{"compound": "TiCoAs", "space_group": "Pnma", "method": "r2SCAN meta-GGA", "conventional cell volume [Å³]": 159.4, "number of formula units Z": 4, "volume per atom [Å³]": 13.28}
{"compound": "Ba2Pb4HfO8", "space_group": "I4/mmm", "method": "r2SCAN meta-GGA", "conventional cell volume (Z = 2) [Å³]": 567.8}
{"compound": "trigonal CdSnS", "space_group": "P3m1, trigonal", "method": "r2SCAN meta-GGA", "volume of the unit cell [Å³]": 71.69, "number of atoms in the cell": 3}
{"compound": "orthorhombic Mn2CoGe", "space_group": "Imm2, orthorhombic", "method": "r2SCAN meta-GGA", "unit cell volume (Z = 2) [Å³]": 104.8}
{"compound": "tetragonal AlB2N2P", "space_group": "I-4m2, tetragonal", "method": "r2SCAN meta-GGA", "unit-cell volume (Z = 2) [Å³]": 112.2}
{"compound": "monoclinic Y4SiAs2S", "space_group": "P2/m, monoclinic", "method": "r2SCAN meta-GGA", "unit-cell volume (Z = 1) [Å³]": 192.2}
{"compound": "monoclinic PtSiSe2TeS", "space_group": "Cm, monoclinic", "method": "rev-vdW-DF2", "volume of the conventional unit cell (12 atoms) [Å³]": 268.5}
{"compound": "Al2GaN3", "space_group": "P-3m1", "method": "BLYP", "unit-cell volume [Å³]": 54.63, "number of formula units Z": 1}
{"compound": "PtNi2Ga3", "space_group": "P4/mmm", "method": "PET-OMat-S (machine-learned potential)", "unit cell volume (6 atoms) [Å³]": 80.14, "volume per atom [Å³]": 13.36}
{"compound": "Sr2ScNbO6", "space_group": "I4/m", "method": "HSE06 hybrid DFT", "conventional cell volume (20 atoms) [Å³]": 261.2}
{"compound": "orthorhombic Cs2GeTe2", "space_group": "Ibam, orthorhombic", "method": "DFT (PBEsol)", "unit cell volume (Z = 4) [Å³]": 896.5, "volume per atom [Å³]": 44.83}
{"compound": "La2Si3", "space_group": "Cmcm", "method": "r2SCAN meta-GGA", "volume of the conventional unit cell (Z = 4) [Å³]": 465.2}